First-principles data

Q: What does r2SCAN+rVV10 give for (H$_3$O)In(HPO$_3$)$_2$ (P6$_3$mc)?
A: The volumetric mass density is 3.02 g/cm³.

Task: estimate the r2SCAN+U result for KNiO$_2$ (potassium nickel oxide) (C2/m).
Answer: volumetric mass density 3.14 g/cm³

Q: What does r2SCAN give for BaWSiN4 (P63)?
A: The volumetric mass density is 5.84 g/cm³, the E$_{compound}$ − E$_{competing}$ phases is -86 meV/atom and the cohesive energy (E$_{coh}$) is 5.95 eV per atom.

Task: estimate the r2SCAN result for VCoNiSi$_3$ (vanadium cobalt nickel silicide) (R3m).
Answer: volumetric mass density 5.401 g/cm³, average nearest-neighbor distance ⟨d$_{NN}$⟩ 2.316 Å, a 3.777 Å, lattice parameter c 18.88 Å and mean separation ⟨d⟩ between vanadium and its 10 closest neighbors 2.542 Å